Calculated properties

Crystal	Symmetry	Method	Result
HfGeS4	I41/a	SevenNet-l3i5 (machine-learned potential)	unit-cell volume (Z = 4) 473.7 Å³
Mg2SiGeO6	R3	rigid-ion Morse (force field)	unit-cell volume (hexagonal axes, 30 atoms) 287.4 Å³; volume per atom 9.581 Å³
La2MoO6	I-42m	r2SCANh	unit-cell volume 296.6 Å³; number of formula units Z 2
Cr2CCl2	P-3m1	r2SCAN+rVV10	unit-cell volume 73.30 Å³; number of formula units Z 1